Simulation summary

r2SCAN+rVV10 run on amorphous Al2O3-Nb2O5-HfO2 (34.6 mol% Al2O3 and 22.8 mol% Nb2O5, balance HfO2) (remark: a learned potential made the glass) finished: harmonic heat capacity at 500 K = 0.535 J/g·K, harmonic heat capacity at 600 K = 0.558 J/g·K
r2SCAN run on Cu64La23Mg13 glass (remark: a learned potential made the glass) finished: harmonic heat capacity at 100 K = 0.241 J/g·K, harmonic heat capacity at 150 K = 0.283 J/g·K, harmonic heat capacity at 200 K = 0.301 J/g·K, harmonic heat capacity at 250 K = 0.311 J/g·K, harmonic heat capacity at 300 K = 0.316 J/g·K, harmonic heat capacity at 400 K = 0.322 J/g·K
r2SCAN run on W0.7Si0.3 glass (remark: a learned potential made the glass) finished: harmonic heat capacity at 100 K = 0.106 J/g·K, harmonic heat capacity at 150 K = 0.134 J/g·K, harmonic heat capacity at 200 K = 0.150 J/g·K, harmonic heat capacity at 250 K = 0.159 J/g·K, harmonic heat capacity at 300 K = 0.165 J/g·K, harmonic heat capacity at 400 K = 0.172 J/g·K
r2SCAN+rVV10 run on amorphous Sb49Ge19S32 (remark: a learned potential made the glass) finished: harmonic heat capacity at 100 K = 0.202 J/g·K, harmonic heat capacity at 150 K = 0.241 J/g·K, harmonic heat capacity at 200 K = 0.262 J/g·K, harmonic heat capacity at 250 K = 0.273 J/g·K, harmonic heat capacity at 300 K = 0.280 J/g·K, harmonic heat capacity at 400 K = 0.287 J/g·K
r2SCAN+rVV10 run on amorphous Ge38Sb26Se36 (remark: a learned potential made the glass) finished: harmonic heat capacity at 500 K = 0.280 J/g·K, harmonic heat capacity at 600 K = 0.281 J/g·K
r2SCAN+rVV10 run on amorphous Se95Si5 (remark: a learned potential made the glass) finished: harmonic heat capacity at 500 K = 0.320 J/g·K, harmonic heat capacity at 600 K = 0.322 J/g·K
r2SCAN+rVV10 run on amorphous In2O3-MgO-SnO2 (30.8 mol% MgO and 15.4 mol% SnO2, balance In2O3) (remark: a learned potential made the glass) finished: harmonic heat capacity at 100 K = 0.172 J/g·K, harmonic heat capacity at 150 K = 0.255 J/g·K, harmonic heat capacity at 200 K = 0.319 J/g·K, harmonic heat capacity at 250 K = 0.366 J/g·K, harmonic heat capacity at 300 K = 0.398 J/g·K, harmonic heat capacity at 400 K = 0.439 J/g·K
r2SCAN+rVV10 run on amorphous Te81As19 (remark: a learned potential made the glass) finished: harmonic heat capacity at 500 K = 0.210 J/g·K, harmonic heat capacity at 600 K = 0.211 J/g·K
r2SCAN+rVV10 run on amorphous La2O3-SiO2-Al2O3 (41.3 mol% SiO2 and 16.7 mol% Al2O3, balance La2O3) (remark: a learned potential made the glass) finished: harmonic heat capacity at 500 K = 0.507 J/g·K, harmonic heat capacity at 600 K = 0.527 J/g·K
r2SCAN+rVV10 run on amorphous SnO2-SiO2-Al2O3 (32.3 mol% SiO2 and 7.5 mol% Al2O3, balance SnO2) (remark: a learned potential made the glass) finished: harmonic heat capacity at 100 K = 0.178 J/g·K, harmonic heat capacity at 150 K = 0.273 J/g·K, harmonic heat capacity at 200 K = 0.350 J/g·K, harmonic heat capacity at 250 K = 0.412 J/g·K, harmonic heat capacity at 300 K = 0.459 J/g·K, harmonic heat capacity at 400 K = 0.525 J/g·K
r2SCAN+rVV10 run on amorphous Hf56Zr20La19Y5 oxide (remark: a learned potential made the glass) finished: harmonic heat capacity at 500 K = 0.362 J/g·K, harmonic heat capacity at 600 K = 0.373 J/g·K
r2SCAN+rVV10 run on amorphous Se69Ge26Sn5 (remark: a learned potential made the glass) finished: harmonic heat capacity at 100 K = 0.213 J/g·K, harmonic heat capacity at 150 K = 0.256 J/g·K, harmonic heat capacity at 200 K = 0.278 J/g·K, harmonic heat capacity at 250 K = 0.290 J/g·K, harmonic heat capacity at 300 K = 0.297 J/g·K, harmonic heat capacity at 400 K = 0.304 J/g·K
r2SCAN+rVV10 run on amorphous Sb33Ge27Te40 (remark: a learned potential made the glass) finished: harmonic heat capacity at 100 K = 0.179 J/g·K, harmonic heat capacity at 150 K = 0.201 J/g·K, harmonic heat capacity at 200 K = 0.211 J/g·K, harmonic heat capacity at 250 K = 0.216 J/g·K, harmonic heat capacity at 300 K = 0.218 J/g·K, harmonic heat capacity at 400 K = 0.221 J/g·K
r2SCAN+rVV10 run on amorphous Ta2O5-Nb2O5-Bi2O3 (30 mol% Nb2O5 and 14 mol% Bi2O3, balance Ta2O5) (remark: a learned potential made the glass) finished: harmonic heat capacity at 100 K = 0.142 J/g·K, harmonic heat capacity at 150 K = 0.205 J/g·K, harmonic heat capacity at 200 K = 0.255 J/g·K, harmonic heat capacity at 250 K = 0.292 J/g·K, harmonic heat capacity at 300 K = 0.319 J/g·K, harmonic heat capacity at 400 K = 0.356 J/g·K
r2SCAN run on amorphous Co60Fe20B20 (remark: a learned potential made the glass) finished: harmonic heat capacity at 500 K = 0.484 J/g·K, harmonic heat capacity at 600 K = 0.492 J/g·K
r2SCAN+rVV10 run on amorphous Te49Se46As5 (remark: a learned potential made the glass) finished: harmonic heat capacity at 100 K = 0.194 J/g·K, harmonic heat capacity at 150 K = 0.217 J/g·K, harmonic heat capacity at 200 K = 0.228 J/g·K, harmonic heat capacity at 250 K = 0.233 J/g·K, harmonic heat capacity at 300 K = 0.236 J/g·K, harmonic heat capacity at 400 K = 0.239 J/g·K